[DFT (r2SCAN)] Al2Cu3FeHf2 in P3m1 (remark: metallic, and in good metals electrons carry most of the heat): bulk over shear modulus = 1.83, longitudinal sound speed = 5.17 km/s, transverse sound speed = 2.91 km/s, mean sound speed = 3.23 km/s, Debye temperature = 391 K, minimum lattice thermal conductivity = 1.0 W/(m K)